Calculated properties

| Formula | Space group | Method | Result |
|---|---|---|---|
| YbTaF7 | P21/m | DFT (r2SCAN) | electrons per atom (filled shells, Yb 5d) 0.6; band centre from the valence band top (filled shells, Yb 5d) -8.65 eV; electrons per atom (filled shells, Yb 4f) 13.8; band centre from the valence band top (filled shells, Yb 4f) -0.04 eV; electrons per atom (filled shells, Ta 5d) 2.1; band centre from the valence band top (filled shells, Ta 5d) -9.51 eV |
| Y3InO | Ama2 | r2SCAN+rVV10 | electrons per atom (filled shells, O 2p) 4.8; band centre from the Fermi level (filled shells, O 2p) -5.76 eV |
| C16H24Cl6N2Pt | P-1 | r2SCAN+rVV10 | electrons per atom (filled shells, N 2p) 3.5; band centre from the valence band top (filled shells, N 2p) -6.47 eV; electrons per atom (filled shells, H 1s) 0.6; band centre from the valence band top (filled shells, H 1s) -4.75 eV; electrons per atom (filled shells, Pt 5d) 8.0; band centre from the valence band top (filled shells, Pt 5d) -3.15 eV |
| NaEu4S5 | I4/m | r2SCAN+rVV10 | electrons per atom (filled shells, Eu 5d) 1.5; electrons per atom (filled shells, Eu 4f) 6.7; band centre from the Fermi level (filled shells, Eu 4f) -0.32 eV; electrons per atom (filled shells, S 3p) 4.7; band centre from the Fermi level (filled shells, S 3p) -3.19 eV |
| La2ZnRuO6 | P21/m | DFT (r2SCAN) | electrons per atom (filled shells, Ru 4d) 5.9; band centre from the valence band top (filled shells, Ru 4d) -3.65 eV; electrons per atom (filled shells, O 2p) 4.9; band centre from the valence band top (filled shells, O 2p) -3.62 eV |
| C6H18MnN4Se3Sn | P-1 | r2SCAN+rVV10 | electrons per atom (filled shells, N 2p) 3.8; band centre from the valence band top (filled shells, N 2p) -6.16 eV; electrons per atom (filled shells, H 1s) 0.6; band centre from the valence band top (filled shells, H 1s) -6.64 eV; electrons per atom (filled shells, Mn 3d) 5.2; band centre from the valence band top (filled shells, Mn 3d) -2.25 eV |
| TbZn12 | I4/mmm | DFT (r2SCAN) | electrons per atom (filled shells, Tb 5d) 3.3; band centre from the Fermi level (filled shells, Tb 5d) -2.22 eV; electrons per atom (filled shells, Zn 3d) 10; band centre from the Fermi level (filled shells, Zn 3d) -7.83 eV |
| LaCe2CuN4 | Cmcm | DFT (r2SCAN) | electrons per atom (filled shells, La 5d) 1.4; band centre from the valence band top (filled shells, La 5d) -2.09 eV; electrons per atom (filled shells, La 4f) 0.2; band centre from the valence band top (filled shells, La 4f) -1.34 eV; electrons per atom (filled shells, Ce 5d) 1.8; band centre from the valence band top (filled shells, Ce 5d) -2.34 eV |
| Cu3Sn | Pm-3m | DFT (r2SCAN) | electrons per atom (filled shells, Cu 3d) 9.8; band centre from the Fermi level (filled shells, Cu 3d) -3.41 eV; electrons per atom (filled shells, Sn 5s) 1.5; band centre from the Fermi level (filled shells, Sn 5s) -8.18 eV; electrons per atom (filled shells, Sn 5p) 3.3; band centre from the Fermi level (filled shells, Sn 5p) -4.15 eV |
| Ca6TeSe5 | C2/m | r2SCAN+rVV10 | electrons per atom (filled shells, Te 5s) 1.8; band centre from the valence band top (filled shells, Te 5s) -9.84 eV; electrons per atom (filled shells, Te 5p) 5.4; band centre from the valence band top (filled shells, Te 5p) -1.29 eV; electrons per atom (filled shells, Se 4p) 5.4; band centre from the valence band top (filled shells, Se 4p) -1.72 eV |
| Ca2Ni2Au | Immm | DFT (r2SCAN) | electrons per atom (filled shells, Ni 3d) 9.1; band centre from the Fermi level (filled shells, Ni 3d) -1.44 eV; electrons per atom (filled shells, Au 5d) 9.8; band centre from the Fermi level (filled shells, Au 5d) -5.04 eV |
| Y2ScZrSb2 | Immm | r2SCAN+rVV10 | electrons per atom (filled shells, Sb 5s) 1.5; band centre from the Fermi level (filled shells, Sb 5s) -9.97 eV; electrons per atom (filled shells, Sb 5p) 3.8; band centre from the Fermi level (filled shells, Sb 5p) -3.25 eV |
| Sr3P | Pnma | r2SCAN+rVV10 | electrons per atom (filled shells, P 3p) 4.9; band centre from the Fermi level (filled shells, P 3p) -2.35 eV |
| Hf3Cu2Al3 | Cmcm | DFT (r2SCAN) | electrons per atom (filled shells, Hf 5d) 3.1; band centre from the Fermi level (filled shells, Hf 5d) -1.83 eV; electrons per atom (filled shells, Cu 3d) 9.6; band centre from the Fermi level (filled shells, Cu 3d) -3.71 eV; electrons per atom (filled shells, Al 3p) 2.5; band centre from the Fermi level (filled shells, Al 3p) -2.70 eV |
| NaTl2PaSe4 | P2/m | r2SCAN+rVV10 | electrons per atom (filled shells, Se 4p) 4.5; band centre from the valence band top (filled shells, Se 4p) -2.10 eV |
| Li(H2SeO3)(HSeO3) (lithium trihydrogen selenite) | Pc | DFT (r2SCAN) | electrons per atom (filled shells, H 1s) 0.4; band centre from the valence band top (filled shells, H 1s) -6.92 eV; electrons per atom (filled shells, Se 4p) 2.2; band centre from the valence band top (filled shells, Se 4p) -4.71 eV; electrons per atom (filled shells, O 2p) 4.9; band centre from the valence band top (filled shells, O 2p) -2.93 eV |
| Ce5Si3 | I4/mcm | DFT (r2SCAN) | electrons per atom (filled shells, Ce 5d) 2.3; band centre from the Fermi level (filled shells, Ce 5d) -1.74 eV; electrons per atom (filled shells, Ce 4f) 1.1; band centre from the Fermi level (filled shells, Ce 4f) -0.41 eV; electrons per atom (filled shells, Si 3p) 2.7; band centre from the Fermi level (filled shells, Si 3p) -2.12 eV |
| Y3Te4 | Pbam | r2SCAN+rVV10 | electrons per atom (filled shells, Y 4d) 2.0; electrons per atom (filled shells, Te 5s) 1.7; band centre from the Fermi level (filled shells, Te 5s) -11.87 eV; electrons per atom (filled shells, Te 5p) 4.6; band centre from the Fermi level (filled shells, Te 5p) -3.46 eV |
| La3Rh2Pt2Ge4 | Immm | DFT (r2SCAN) | electrons per atom (filled shells, Pt 5d) 8.9; band centre from the Fermi level (filled shells, Pt 5d) -3.58 eV; electrons per atom (filled shells, Ge 4s) 1.3; band centre from the Fermi level (filled shells, Ge 4s) -9.10 eV; electrons per atom (filled shells, Ge 4p) 2.8; band centre from the Fermi level (filled shells, Ge 4p) -3.18 eV |
| Nb6RhSb | Pm-3 | DFT (r2SCAN) | electrons per atom (filled shells, Nb 4d) 4.3; band centre from the Fermi level (filled shells, Nb 4d) -2.18 eV; electrons per atom (filled shells, Rh 4d) 8.1; band centre from the Fermi level (filled shells, Rh 4d) -3.10 eV; electrons per atom (filled shells, Sb 5s) 1.3; band centre from the Fermi level (filled shells, Sb 5s) -11.03 eV |
| Sr2MgZn3Ge4 | P-4m2 | DFT (r2SCAN) | electrons per atom (filled shells, Zn 3d) 10; band centre from the Fermi level (filled shells, Zn 3d) -7.66 eV; electrons per atom (filled shells, Ge 4s) 1.7; band centre from the Fermi level (filled shells, Ge 4s) -8.43 eV; electrons per atom (filled shells, Ge 4p) 3.8; band centre from the Fermi level (filled shells, Ge 4p) -2.60 eV |
| Sc2W3Si4 | P21/c | DFT (r2SCAN) | electrons per atom (filled shells, Sc 3d) 2.0; band centre from the Fermi level (filled shells, Sc 3d) -2.68 eV; electrons per atom (filled shells, W 5d) 5.3; band centre from the Fermi level (filled shells, W 5d) -3.14 eV; electrons per atom (filled shells, Si 3p) 2.9; band centre from the Fermi level (filled shells, Si 3p) -4.24 eV |
| VSeS | R-3m | r2SCAN+rVV10 | electrons per atom (filled shells, V 3d) 3.8; band centre from the Fermi level (filled shells, V 3d) -2.79 eV; electrons per atom (filled shells, Se 4p) 4.4; band centre from the Fermi level (filled shells, Se 4p) -3.31 eV; electrons per atom (filled shells, S 3p) 4.5; band centre from the Fermi level (filled shells, S 3p) -3.67 eV |
| C15H9ClO | P21 | r2SCAN+rVV10 | electrons per atom (filled shells, Cl 3p) 5.1; band centre from the valence band top (filled shells, Cl 3p) -3.74 eV |
| MoNi5Pt6 | Cmmm | DFT (r2SCAN) | electrons per atom (filled shells, Mo 4d) 5.1; band centre from the Fermi level (filled shells, Mo 4d) -3.83 eV; electrons per atom (filled shells, Ni 3d) 8.8; band centre from the Fermi level (filled shells, Ni 3d) -1.94 eV; electrons per atom (filled shells, Pt 5d) 8.9; band centre from the Fermi level (filled shells, Pt 5d) -4.01 eV |
| C18H14N2 | Pc | r2SCAN+rVV10 | electrons per atom (filled shells, C 2p) 2.8; band centre from the valence band top (filled shells, C 2p) -4.74 eV; electrons per atom (filled shells, H 1s) 0.7; band centre from the valence band top (filled shells, H 1s) -5.82 eV; electrons per atom (filled shells, N 2p) 3.7; band centre from the valence band top (filled shells, N 2p) -4.89 eV |
| Ca2AgGe3 | Fddd | DFT (r2SCAN) | electrons per atom (filled shells, Ag 4d) 9.8; band centre from the Fermi level (filled shells, Ag 4d) -5.61 eV; electrons per atom (filled shells, Ge 4s) 1.5; band centre from the Fermi level (filled shells, Ge 4s) -9.03 eV; electrons per atom (filled shells, Ge 4p) 3.4; band centre from the Fermi level (filled shells, Ge 4p) -2.98 eV |
| TlPdPu2S4 | Cmcm | DFT (r2SCAN) | electrons per atom (filled shells, Pu 5f) 5.3; band centre from the Fermi level (filled shells, Pu 5f) -1.02 eV; electrons per atom (filled shells, S 3p) 4.5; band centre from the Fermi level (filled shells, S 3p) -3.32 eV |
| ScPtIn5 | P4/mmm | DFT (r2SCAN) | electrons per atom (filled shells, In 5p) 2.1; band centre from the Fermi level (filled shells, In 5p) -3.83 eV |
| Y2MgSe | R-3m | r2SCAN+rVV10 | electrons per atom (filled shells, Y 4d) 2.3; band centre from the Fermi level (filled shells, Y 4d) -1.94 eV; electrons per atom (filled shells, Se 4p) 4.5; band centre from the Fermi level (filled shells, Se 4p) -4.86 eV |
| SrCa2Ag | P4/mmm | DFT (r2SCAN) | electrons per atom (filled shells, Ag 4d) 9.9; band centre from the Fermi level (filled shells, Ag 4d) -4.95 eV |
| CaIn(BO3)2 | R-3 | DFT (r2SCAN) | electrons per atom (filled shells, O 2p) 4.9; band centre from the Fermi level (filled shells, O 2p) -2.60 eV |